First-principles data

Within DFT-LDA, MoHfV2O8 (space group Cmm2) (remark: another spin order may be lower) is found to have a net magnetic moment of 2.17 μB per formula unit.

Ni2Sr2SiP (space group Cmc21) was studied in r²SCAN, where its magnetic moment equals 0.00 μB/formula unit.

spinel Ni2GeO4 was studied in optB86b-vdW (remark: other calculations of this phase find no net moment), where its magnetic moment per formula unit equals 4.00 μB.

SrGeSe2 (space group P21/c) was studied in r²SCAN, where its net moment equals 0.00 μB per formula unit.

RbNiC2O6 (space group C2/c) was studied in r2SCAN+U, where its magnetic moment equals 0.00 μB per formula unit.

Within r²SCAN, Ca2Ge3O8 (space group C2/m) is found to have a net moment of 0.00 μB per formula unit.

filled skutterudite Fe4LaSb12 was studied in DFT-LDA, where its net moment per formula unit equals 0.00 μB.

Ga2ZnSrS5 (space group P212121) was studied in r²SCAN, where its total magnetic moment equals 0.00 μB/formula unit.

Ag2InBO4 (space group I-4) was studied in r²SCAN, where its magnetic moment equals 0.00 μB per formula unit.

CdAcSbSe (space group Pmmn) was studied in r2SCAN+rVV10, where its magnetic moment equals 0.00 μB/formula unit.

Within HSE, ZrInBa2O5F (space group P4mm) is found to have a net moment per formula unit of 0.00 μB.

NbZr4CrN6 (space group P-3m1) was studied in optB86b-vdW (remark: another spin order may be lower), where its total magnetic moment equals 1.86 μB/formula unit.

SnCa2 (space group Pnma) was studied in r²SCAN, where its total spin moment equals 0.00 μB/formula unit.

Within r2SCAN+rVV10, GaBr (space group Cmcm) is found to have a total magnetic moment of 0.00 μB/formula unit.

ZnPd5Zr6 (space group P-1) was studied in r²SCAN, where its net moment per formula unit equals 0.00 μB.

LuFeB4 (space group Cmmm) was studied in r²SCAN (remark: the magnetic order is undecided), where its magnetic moment equals 1.42 μB/formula unit.

Within r2SCAN+U, Ni2Mn2FeF10 (space group P42/mnm) is found to have a total spin moment of 0.00 μB/formula unit.

Within r2SCAN+rVV10, α-VNaO3 is found to have a total magnetic moment per formula unit of 0.00 μB.

Sn2Zn2SbAs3 (space group C2) was studied in r2SCAN+rVV10, where its net magnetic moment equals 0.00 μB/formula unit.

Within r²SCAN, TiSiAs (space group P4/nmm) is found to have a magnetic moment per formula unit of 0.00 μB.

Within r²SCAN, Zn5Co3 (space group Cmmm) is found to have a magnetic moment of 4.57 μB/formula unit.

TiSe2S (space group P21/m) was studied in r2SCAN+rVV10, where its magnetic moment per formula unit equals 0.00 μB.

Within HSEsol, Zn7CdSr16P16 (space group P1) is found to have a magnetic moment of 0.00 μB/formula unit.

Within GGA-PBEsol, Ni5PtMn2 (space group Cmmm) (remark: another spin order may be lower) is found to have a total spin moment of 9.23 μB per formula unit.